Computed values

r2SCAN+SOC gives holes in Cd3BeS4 (I-42m) a Seebeck coefficient at 300 K (doping 1e+18 per cm³) of 564 μV/K, a Seebeck coefficient at 300 K (doping 1e+19 per cm³) of 369 μV/K, a Seebeck coefficient at 300 K (doping 1e+20 per cm³) of 198 μV/K and a Seebeck coefficient at 300 K (doping 1e+21 per cm³) of 85 μV/K. r2SCAN+SOC predicts that valence-band holes in AlBaH₅ (Pna2₁) has a Seebeck coefficient at 300 K (doping 1e+18 per cm³) of 522 μV/K, a Seebeck coefficient at 300 K (doping 1e+19 per cm³) of 325 μV/K, a Seebeck coefficient at 300 K (doping 1e+20 per cm³) of 145 μV/K and a Seebeck coefficient at 300 K (doping 1e+21 per cm³) of 39 μV/K. HSE06+SOC predicts that electrons in the conduction band of huntite CaMg₃C₄O₁₂ has a Seebeck coefficient at 300 K (doping 1e+18 per cm³) of -594 μV/K, a Seebeck coefficient at 300 K (doping 1e+19 per cm³) of -396 μV/K, a Seebeck coefficient at 300 K (doping 1e+20 per cm³) of -206 μV/K and a Seebeck coefficient at 300 K (doping 1e+21 per cm³) of -63 μV/K. HSE06+SOC gives electrons in BaSeF6 (R-3m) a Seebeck coefficient at 300 K (doping 1e+18 per cm³) of -698 μV/K, a Seebeck coefficient at 300 K (doping 1e+19 per cm³) of -500 μV/K, a Seebeck coefficient at 300 K (doping 1e+20 per cm³) of -306 μV/K and a Seebeck coefficient at 300 K (doping 1e+21 per cm³) of -131 μV/K. HSE06+SOC predicts that electrons in the conduction band of In₃BF₆ (Cmcm) has a Seebeck coefficient at 300 K (doping 1e+18 per cm³) of -545 μV/K, a Seebeck coefficient at 300 K (doping 1e+19 per cm³) of -348 μV/K, a Seebeck coefficient at 300 K (doping 1e+20 per cm³) of -163 μV/K and a Seebeck coefficient at 300 K (doping 1e+21 per cm³) of -46 μV/K. r2SCAN+SOC gives valence-band holes in reedmergnerite (NaSi₃BO₈) (remark: The holes are so heavy that they may hop rather than move in bands, which the calculation assumes) a Seebeck coefficient at 300 K (doping 1e+18 per cm³) of 743 μV/K, a Seebeck coefficient at 300 K (doping 1e+19 per cm³) of 544 μV/K, a Seebeck coefficient at 300 K (doping 1e+20 per cm³) of 346 μV/K and a Seebeck coefficient at 300 K (doping 1e+21 per cm³) of 144 μV/K. HSE06+SOC gives valence-band holes in Sn₃PO₄F₃ (R3) a Seebeck coefficient at 300 K (doping 1e+18 per cm³) of 755 μV/K, a Seebeck coefficient at 300 K (doping 1e+19 per cm³) of 556 μV/K, a Seebeck coefficient at 300 K (doping 1e+20 per cm³) of 358 μV/K and a Seebeck coefficient at 300 K (doping 1e+21 per cm³) of 164 μV/K. HSE06+SOC gives electrons in GeSi3 (P-4m2) a Seebeck coefficient at 300 K (doping 1e+18 per cm³) of -375 μV/K, a Seebeck coefficient at 300 K (doping 1e+19 per cm³) of -196 μV/K, a Seebeck coefficient at 300 K (doping 1e+20 per cm³) of -99 μV/K and a Seebeck coefficient at 300 K (doping 1e+21 per cm³) of -38 μV/K. r2SCAN+SOC predicts that electrons in the conduction band of Y₅La₁₁O₂₄ (C2) has a Seebeck coefficient at 300 K (doping 1e+18 per cm³) of -440 μV/K, a Seebeck coefficient at 300 K (doping 1e+19 per cm³) of -246 μV/K, a Seebeck coefficient at 300 K (doping 1e+20 per cm³) of -88 μV/K and a Seebeck coefficient at 300 K (doping 1e+21 per cm³) of -20 μV/K. r2SCAN+SOC gives electrons in Y2CdGe2 (P4/mbm) (remark: The undoped crystal's own electrons and holes change the coefficient by 10 μV/K or more up to 10²¹ per cm³ at 300 K, up to 10²¹ at 600 K and up to 10²¹ at 900 K, and the second set's often at heavier doping and lower temperature too. Those values, of which some even have their sign reversed, hang on the overlap, and on giving electrons and holes the same relaxation time. r2SCAN can close a real gap. HSE06 gives these bands no gap) a Seebeck coefficient at 300 K (doping 1e+18 per cm³) of -1 μV/K, a Seebeck coefficient at 300 K (doping 1e+19 per cm³) of -1 μV/K, a Seebeck coefficient at 300 K (doping 1e+20 per cm³) of -1 μV/K and a Seebeck coefficient at 300 K (doping 1e+21 per cm³) of 1 μV/K. HSE06+SOC gives valence-band holes in Bi₆GeTe₁₀ (R3̄m) a Seebeck coefficient at 300 K (doping 1e+18 per cm³) of 52 μV/K, a Seebeck coefficient at 300 K (doping 1e+19 per cm³) of 210 μV/K and a Seebeck coefficient at 300 K (doping 1e+20 per cm³) of 117 μV/K. r2SCAN+SOC predicts that valence-band holes in cubic cesium potassium antimonide has a Seebeck coefficient at 300 K (doping 1e+18 per cm³) of 660 μV/K, a Seebeck coefficient at 300 K (doping 1e+19 per cm³) of 463 μV/K, a Seebeck coefficient at 300 K (doping 1e+20 per cm³) of 269 μV/K and a Seebeck coefficient at 300 K (doping 1e+21 per cm³) of 92 μV/K. HSE06+SOC gives electrons in the conduction band of BiAs₂S₄ (P1) a Seebeck coefficient at 300 K (doping 1e+18 per cm³) of -534 μV/K, a Seebeck coefficient at 300 K (doping 1e+19 per cm³) of -337 μV/K, a Seebeck coefficient at 300 K (doping 1e+20 per cm³) of -153 μV/K and a Seebeck coefficient at 300 K (doping 1e+21 per cm³) of -48 μV/K. r2SCAN+SOC predicts that electrons in the conduction band of CuPt-ordered Ga₂AsP has a Seebeck coefficient at 300 K (doping 1e+18 per cm³) of -359 μV/K, a Seebeck coefficient at 300 K (doping 1e+19 per cm³) of -218 μV/K, a Seebeck coefficient at 300 K (doping 1e+20 per cm³) of -109 μV/K and a Seebeck coefficient at 300 K (doping 1e+21 per cm³) of -49 μV/K. r2SCAN+SOC gives electrons in the conduction band of beta-bismuth tantalate a Seebeck coefficient at 300 K (doping 1e+18 per cm³) of -638 μV/K, a Seebeck coefficient at 300 K (doping 1e+19 per cm³) of -441 μV/K, a Seebeck coefficient at 300 K (doping 1e+20 per cm³) of -249 μV/K and a Seebeck coefficient at 300 K (doping 1e+21 per cm³) of -85 μV/K. HSE06 predicts that valence-band holes in elpasolite ErNaCs₂Cl₆ has a Seebeck coefficient at 300 K (doping 1e+18 per cm³) of 743 μV/K, a Seebeck coefficient at 300 K (doping 1e+19 per cm³) of 545 μV/K, a Seebeck coefficient at 300 K (doping 1e+20 per cm³) of 346 μV/K and a Seebeck coefficient at 300 K (doping 1e+21 per cm³) of 151 μV/K.